Calculated properties

At the DFT (r2SCAN) level, Ir$_2$MnZr$_3$ (P4/mmm, No. 123) shows a maximum sphere-projected spin moment of 3.56 μ_B.
At the DFT (r2SCAN) level, V2SiO7 (Pa-3) shows an elastic constant C$_{11}$ of 157 GPa, an elastic constant C$_{12}$ of 26.4 GPa and an elastic constant C$_{44}$ of 44.3 GPa.
At the PBEsol on HSE06 bands + spin-orbit coupling level, GaInSSe (Cm, No. 8) (-1.5% biaxial strain in the (001) plane) shows a 300 K electron mobility averaged over x, y and z of 180.2 cm2/V·s, an average electron mobility in the strained plane at room temperature of 199.2 cm2/V·s, an out-of-plane electron mobility at room temperature under in-plane strain of 142.1 cm2/V·s, a one-third of the trace of the hole mobility tensor at room temperature of 59.80 cm2/V·s, a μ$_h$ (strain-plane average, 300 K) of 77.92 cm2/V·s and a μ$_h$ (300 K, perpendicular to the strained plane) of 23.58 cm2/V·s.
According to hybrid DFT (HSE06), K3MnRe2O9 (P-3m1) has a maximum absolute local magnetic moment on Mn (atomic-sphere integration) of 4.19 μ_B and a maximum absolute local magnetic moment on Re (atomic-sphere integration) of 0.17 μ_B.
At the r²SCAN+rVV10 level, TlPaI6 (C2/m) shows a distance to the convex hull of 0.0 meV/atom, an E$_{coh}$ per atom of 3.20 eV per atom, a crystal density of 5.41 g cm⁻³ and a ΔE$_f$ with SOC of -0.945 eV per atom.
At the r²SCAN+U level, sodium chromium pyrophosphate (P2$_1$/c, No. 14) shows an elastic constant C$_{44}$ of 93.1 GPa, an elastic constant C$_{55}$ of 45.4 GPa, an elastic constant C$_{66}$ of 63.1 GPa, an elastic constant C$_{15}$ of -5.8 GPa, an elastic constant C$_{25}$ of -10.8 GPa and an elastic constant C$_{35}$ of 2.4 GPa.
According to r²SCAN+rVV10, Br$_6$CsCuOs (P312, No. 149) has a computed lowest direct bandgap of 0.09 eV and a bandgap calculated with spin–orbit coupling (SOC) of 0.00 eV.
According to DFT (r2SCAN), NaPdPS4 (I4/mcm) has an elastic constant C$_{11}$ of 23.6 GPa, an elastic constant C$_{12}$ of 14.0 GPa, an elastic constant C$_{13}$ of 9.9 GPa, an elastic constant C$_{33}$ of 142 GPa, an elastic constant C$_{44}$ of 10.4 GPa and an elastic constant C$_{66}$ of 12.1 GPa.